Formula & Symmetry & Functional & Remark & Result \\
\hline
CeFe2P2 & I4/mmm, no. 139 & r2SCAN & - & permittivity at 633 nm (ε1) -0.39; permittivity at 633 nm (ε2) 20 \\
Cr3Rh4Ge & I4/mmm, no. 139 & r2SCAN & - & volume 13.6 Å³ per atom \\
Pm-3m Ti3AlN(100)/Im-3m W(110) & - & r2SCAN+rVV10 & - & work of separation 4.21 J/m²; shortest distance across 2.53 Å; contact potential -0.867 eV \\
Au5SbS4 & P-1 & r2SCAN & - & density of states within about 0.2 eV of the Fermi level 0.048 states/eV per atom \\
C2H3AuClN & P21/m, no. 11 & r2SCAN+D3(BJ) & - & lowest optical phonon at the zone centre (negative if imaginary) 25.42 cm⁻¹ \\
ScAg2Ga & P63/mmc, no. 194 & r2SCAN & - & interband ε2 (0.5 eV) 58; interband ε2 (0.75 eV) 40; interband ε2 (1 eV) 23; interband ε2 (1.25 eV) 15; interband ε2 (1.5 eV) 12; interband ε2 (2 eV) 19 \\
La4GaPS2 & P2/m & r2SCAN+rVV10 & - & states at the Fermi level per eV per atom of its element (La 5d) 0.34; states at the Fermi level per eV per atom of its element (La 4f) 0.051; states at the Fermi level per eV per atom of its element (Ga 4s) 0.001; states at the Fermi level per eV per atom of its element (Ga 4p) 0.62; states at the Fermi level per eV per atom of its element (P 3p) 0.056; states at the Fermi level per eV per atom of its element (S 3p) 0.048 \\
amorphous Si74Y15Ge11 oxide & - & r2SCAN+rVV10 & a learned potential made the glass & density 2.870 g/cm³; Young's modulus 65.7 GPa; mean coordination of the cations 4.25; mean bond length 1.762 Å; formation energy -2.93 eV/atom \\